DFT results

Task: estimate the PBEsol result for Mo₅Sc [Cmmm, #65].
Answer: unit cell volume (12 atoms) 189.7 Å³ and volume per atom 15.81 Å³

Q: What does PBEsol give for hafnium carbide (HfC) [R3m, #160]?
A: The unit cell volume (hexagonal axes, 66 atoms) is 1018 Å³.

Task: estimate the SevenNet-0 (machine-learned potential) result for Al₅GaPBi₂Sb₃ [Cm, #8].
Answer: unit cell volume 705.4 Å³, number of atoms in the cell 24 and volume per atom 29.39 Å³

Task: estimate the PBEsol result for Al₄Cu₃Ru [P4/mmm, #123].
Answer: unit cell volume (8 atoms) 104.0 Å³ and volume per atom 12.99 Å³

Q: What does HSE06 give for Ni₁₀SiGe [P-1, #2] (remark: doubtful)?
A: The unit cell volume is 133.7 Å³ and the number of formula units Z is 1.

Q: What does RPBE give for ordered Sc₀.₆Al₀.₄N [C2/m, #12]?
A: The unit cell volume (20 atoms) is 211.5 Å³.

Q: What does r²SCAN give for CuCo₅Ti₆ [Immm, #71]?
A: The unit cell volume (Z = 2) is 325.0 Å³.

Task: estimate the PBEsol result for CuBSSe [Cc, #9].
Answer: unit cell volume 241.3 Å³ and number of atoms in the cell 16

Q: What does LDA give for TiTaMoRh [F-43m]?
A: The unit cell volume is 239.6 Å³ and the number of formula units Z is 4.

Task: estimate the PBE result for Co₂MoB₃ [Pmc2₁, #26].
Answer: unit cell volume (Z = 2) 112.4 Å³

Q: What does HSE06 give for Y₈C₃N₁₂ [P-31m, #162]?
A: The unit cell volume is 341.6 Å³ and the number of formula units Z is 1.

Q: What does PBEsol give for Ga₂InP₃ [I-4m2, #119]?
A: The unit cell volume (Z = 2) is 261.1 Å³ and the volume per atom is 21.76 Å³.

Q: What does r2SCAN+rVV10 give for GaYTe₂ [R-3m, #166]?
A: The unit cell volume (hexagonal axes, 12 atoms) is 367.9 Å³ and the volume per atom is 30.66 Å³.

Task: estimate the PBE+D3(BJ) result for Zn₃CdS₂Te₂ [Cmm2, #35].
Answer: unit cell volume 404.3 Å³ and number of formula units Z 2

Q: What does r²SCAN give for hafnium nitride (HfN) [P6₃/mmc, #194]?
A: The unit cell volume is 46.03 Å³, the number of atoms in the cell is 4 and the volume per atom is 11.51 Å³.

Q: What does r²SCAN give for CaTe₂O₇ [Imma, #74]?
A: The unit cell volume is 557.6 Å³ and the number of formula units Z is 4.